When monoclinic Sn$_2$Te$_5$ (space group C2/m) is calculated with HSE06, the calculated band-gap energy is 0.38 eV. When α-CF$_4$ (space group C2/c) (+1% isotropic strain within the (001) plane) is calculated with HSE06+D3, the calculated band-gap energy is 11.78 eV. When tetragonal MgCdTe$_2$ (space group P$\bar{4}$m2) (at 1 GPa) is calculated with M05, the calculated band-gap energy is 3.48 eV. When cubic Mn$_2$IrAl (space group F$\bar{4}$3m) is calculated with r2SCAN, the calculated band-gap energy is 0.00 eV. We ran HSE06 on orthorhombic MgZr$_3$Au$_2$NiAl$_2$ (space group Amm2) (fixed MgZr$_3$Ir$_2$NiAl$_2$ cell) (remark: doubtful: it relaxed to a cell whose proportions differ from the given one's by over 8%) and found that its calculated band-gap energy is 0.00 eV. We ran HSE06 on monoclinic Ca$_2$ScPuN$_4$ (space group P2/m) and found that its calculated band-gap energy is 1.68 eV. When monoclinic La$_4$IrTeSe$_2$ (space group P2/m) is calculated with r²SCAN+rVV10, the calculated band-gap energy is 0.00 eV. We ran r2SCAN on monoclinic LiInW$_2$O$_8$ (space group C2/c) and found that its calculated band-gap energy is 3.59 eV.